DFT results

| Formula | Symmetry | Functional | Result |
|---|---|---|---|
| ScHf2Pt3 | No. 59 | DFT (r2SCAN) | field gradient Vzz (Sc) 1.14 ×10²¹ V/m²; field gradient's asymmetry (Sc) 0.88; quadrupole coupling size (Sc) 6.09 MHz; highest NQR line (Sc) 1.20 MHz |
| Sr2GdRuO6 | No. 12 | DFT (r2SCAN) | field gradient Vzz (Sr) -4.27 ×10²¹ V/m²; field gradient's asymmetry (Sr) 0.62; quadrupole coupling size (Sr) 31.5 MHz; highest NQR line (Sr) 5.08 MHz; field gradient Vzz (Gd) -5.68 ×10²¹ V/m²; field gradient's asymmetry (Gd) 0.35 |